Simulation summary

[r²SCAN] CaZnGe (space group P6_3/mmc, No. 194): unit cell volume = 129.7 Å³, number of formula units Z = 2, volume per atom = 21.61 Å³
[TPSS] Cs2MoF6 (space group P-3m1): cell volume (Z = 1) = 185.8 Å³